Task: estimate the r²SCAN+rVV10 with HSE06 band edges result for Fdd2 Ag2O3(010) grown on R-3c Ga2O3(01-12).
Answer: valence band offset of the film with respect to the substrate 0.850 eV and conduction band offset of the film with respect to the substrate -2.08 eV

Q: What does r²SCAN give for trigonal SrSbAsO6 (P312) (for T = 600 K)?
A: The lattice thermal conductivity (κ_l) along [100] is 5.6 W/(m K), the lattice contribution to the b-axis thermal conductivity is 5.6 W/(m K) and the c-axis lattice thermal conductivity is 2.6 W/(m K).

Task: estimate the r²SCAN result for TaPd8 (I4/mmm).
Answer: Im ε_inter at ħω = 3 eV 20 and Im ε_inter at ħω = 5 eV 6.0

Q: What does OFR2 give for Ti3Ni3GeSi2 (P-62m) (on the lattice of Ti3Pd3GeSi2)?
A: The D(E) averaged from about 0.2 eV below to about 0.2 eV above E_F is 0.606 states/eV per atom.